Calculated properties

Compound; Space group; Case; Theory; r2SCAN+G0W0 band gap [eV]; Energy separation between spin-up and spin-down conduction band edges from one-shot GW on r2SCAN [eV]; Spin splitting ΔE_VBM (G₀W₀/r²SCAN) [eV]
Ni₉V₂O₁₂; C2/m; start: r²SCAN; G0W0 from r2SCAN; 1.71; 0.07; 0.06